AlSnTe in R-3m by HSE06 with spin-orbit coupling -> excess of the least direct gap over the band gap by HSE06 with spin-orbit coupling 0.00 eV, narrowing of HSE06's band gap by spin-orbit coupling 0.23 eV
ordered CdTe₀.₂₅Se₀.₇₅ in Pmm2 by HSE06 with spin-orbit coupling -> excess of the least direct gap over the band gap by HSE06 with spin-orbit coupling 0.00 eV, narrowing of HSE06's band gap by spin-orbit coupling 0.15 eV